Simulation summary

Compound & Space group & Theory & Remark & Result \\
\hline
orthorhombic C₅Si₄Ti & Imm2, orthorhombic & GFN1-xTB (tight binding) & - & unit cell volume 226.3 Å³; number of atoms in the cell 20; volume per atom 11.31 Å³ \\
orthorhombic AuCoSe₂ & Amm2, orthorhombic & SevenNet-0 (machine-learned potential) & doubtful: it relaxed to a cell whose proportions differ from the given one's by over 8% & unit-cell volume (24 atoms) 528.4 Å³; volume per atom 22.02 Å³ \\
orthorhombic Co₃Cu₂Hf₃Sb₃Sc₂Sn₂ & Imm2, orthorhombic & r²SCANh & - & unit cell volume 561.0 Å³; number of formula units Z 2 \\
trigonal Cd₅HgS₃Se₃ & P3m1, trigonal & Stillinger-Weber (force field) & - & unit cell volume 315.3 Å³; number of atoms in the cell 12 \\
tetragonal BaCu₂P₂ & I4/mmm, tetragonal & DFT-PBEsol & - & unit-cell volume 184.3 Å³; number of atoms in the cell 10 \\
monoclinic Ag₂Ga₂SSe₃ & C2, monoclinic & DFT (r2SCAN) & - & volume of the unit cell 382.2 Å³; number of formula units Z 2; volume per atom 23.89 Å³ \\
In & Fm-3m & DFT (r2SCAN) & - & volume of the conventional unit cell (4 atoms) 105.4 Å³ \\
cubic Al₂CHf₆ & Fm3̄m, cubic & SevenNet-0 (machine-learned potential) & - & volume of the unit cell 677.3 Å³; number of atoms in the cell 36 \\
Ac2TiO5 & Pna21 & DFT (r2SCAN) & - & volume of the conventional unit cell 538.6 Å³; number of atoms in the cell 32; volume per atom 16.83 Å³ \\
hexagonal Br₃CsMn & P6₃/mmc, hexagonal & DFT (r2SCAN) & not the ground state & unit cell volume (Z = 2) 333.7 Å³ \\
monoclinic MoS₅Se₂TeW₃ & Pm, monoclinic & rev-vdW-DF2 & - & volume of the conventional unit cell 236.9 Å³; number of formula units Z 1; volume per atom 19.74 Å³ \\
orthorhombic Cd₂CuSc₃Si₂Zn & Amm2, orthorhombic & DFT-PBEsol & - & unit cell volume (Z = 2) 312.4 Å³ \\
monoclinic NiV₅ & P2/m, monoclinic & HISS & - & unit cell volume (Z = 1) 74.92 Å³ \\
tetragonal Ba₄ClSbTe₂ & I4/mmm, tetragonal & DFT-PBEsol & - & cell volume 646.0 Å³; number of atoms in the cell 16 \\
Ca2Au10AlGa & P-4m2 & DFT-PBEsol & - & unit cell volume 259.7 Å³; number of formula units Z 1; volume per atom 18.55 Å³ \\
Sr6Bi3IBr2 & C2/m & HISS & - & volume of the unit cell 941.4 Å³; number of atoms in the cell 24; volume per atom 39.23 Å³ \\